DFT results

crystal; space group; system; functional; calculated band gap [eV]; experimental value
Mn2Li14O9; P-3; -; HSE12s; 4.44; -
Mg26AlSbSe26; F-43m; -; HSEsol; 1.80; -
ordered Ba0.25Ca0.75Ge2; R32; -; HISS; 0.00; -
SnTi2Ca2O8; C2/m; -; mTASK; 4.27; -
Bi2SnAgRb; Pnma; -; r²SCAN; 0.00; -
UTlK2Br6; C2/m; -; HSE06; 2.89; -
Ag2GeTe3; Cmc2_1; under biaxial strain of -3% in the (100) plane; r²SCAN; 0.28; unstrained Ag2GeTe3 (phase not stated): band gap = 0.25 eV (thermal gap, transport)
GaRu3; C2/m; -; LDA; 0.00; -
LuYSi2O7; C2; -; HSE06; 6.57; -
C20H14Co; P-1; -; HSE06; 1.83; -
Y2CaTe2Se2; P2/m; -; HSE06; 1.77; -
MgAgF6; P-31c; -; HSE06; 2.06; -
AuCuHf4; P4/mmm; -; r²SCAN; 0.00; -
(110)-oriented La4As2TeS surface; Imma; d_slab = 6.1 Å; HISS; 0.00; -
Ba2MgSeO6; Fm-3m; -; TASK; 2.24; -
(10-11)-oriented NiIr4 surface; R-3m; d_slab = 7.0 Å; r2SCAN+rVV10; 0.00; -